Simulation summary

We ran PBEsol+DMFT on CuSn$_{2}$V in P4/mmm, no. 123 (remark: not the ground state) and found that its Sommerfeld coefficient γ is 18.560 mJ/(mol K²). We ran PBEsol+DMFT on Ga$_{3}$Ru$_{2}$ in I4/mmm, no. 139 and found that its Sommerfeld coefficient γ is 4.565 mJ/(mol K²). When CoIrNiTa in Pmmm, no. 47 is calculated with PBEsol+DMFT, the Sommerfeld coefficient γ is 17.772 mJ/(mol K²). When FeSi$_{2}$Ti in Fm-3m, no. 225 is calculated with PBEsol+DMFT, the Sommerfeld coefficient γ is 41.24 mJ/(mol K²). We ran PBEsol+DMFT on GeRh$_{2}$SiSr in I4mm, no. 107 and found that its Sommerfeld coefficient γ is 3.525 mJ/(mol K²). We ran PBEsol+DMFT on CoAg3Cu2 in C2/m and found that its Sommerfeld coefficient γ is 86.76 mJ/(mol K²). When cubic perovskite lanthanum titanium trioxide (LaTiO3) is calculated with PBEsol+DMFT, the Sommerfeld coefficient γ is 6.765 mJ/(mol K²). We ran PBEsol+DMFT on δ-Al$_{3}$Ni$_{2}$ (+2.25% shear strain between [1-100] and [0001]) and found that its Sommerfeld coefficient γ is 3.370 mJ/(mol K²). We ran PBEsol+DMFT on Ni2SnSb in P-6m2 and found that its Sommerfeld coefficient γ is 5.984 mJ/(mol K²). We ran PBEsol+DMFT on the MoW$_{2}$(0 0 1) surface in I4/mmm, no. 139 (9.4 Å film) and found that its Sommerfeld coefficient γ is 7.647 mJ/(mol K²). We ran PBEsol+DMFT on VWZr in Imma, no. 74 and found that its Sommerfeld coefficient γ is 10.374 mJ/(mol K²). We ran PBEsol+DMFT on SrRhP in P-6m2 and found that its Sommerfeld coefficient γ is 6.687 mJ/(mol K²).